Formula & Symmetry & Theory & Result \\
\hline
FeNiB2 & Pmc21 & MACE-MPA-0 (machine-learned potential) & conventional cell volume 62.92 Å³; number of atoms in the cell 8 \\
Mg8Ce5Ge8 & C2/m & r2SCAN & unit cell volume 995.4 Å³; number of atoms in the cell 42; volume per atom 23.70 Å³ \\
trigonal tellurium & P3121 & PBE & conventional cell volume 105.1 Å³; number of atoms in the cell 3 \\
Ba2As & Fm-3m & HSEsol & volume of the unit cell (Z = 4) 462.0 Å³; volume per atom 38.50 Å³ \\
MnMgK2F6 & Fm-3m & r2SCAN+U & unit cell volume (Z = 4) 545.2 Å³ \\
Cu2RhTi & I4/mmm & r2SCAN & cell volume (Z = 2) 103.8 Å³ \\
CoIrScGe & F-43m & r2SCAN+rVV10 & unit cell volume 229.0 Å³; number of atoms in the cell 16 \\
Be4Fe8Th & I4/mmm & r2SCAN & volume of the conventional unit cell 308.4 Å³; number of formula units Z 2; volume per atom 11.86 Å³ \\
BiNbTa2O10 & Pm & r2SCAN & unit cell volume (Z = 1) 201.8 Å³ \\
SnMgSeTe & P63mc & HSE06 & volume of the conventional unit cell 253.5 Å³; number of formula units Z 2; volume per atom 31.69 Å³ \\
half-Heusler PdTiGe & - & PET-OMat-S (machine-learned potential) & unit cell volume 211.6 Å³; number of atoms in the cell 12 \\
CaPdSi & Imm2 & r2SCAN & unit cell volume (12 atoms) 228.0 Å³ \\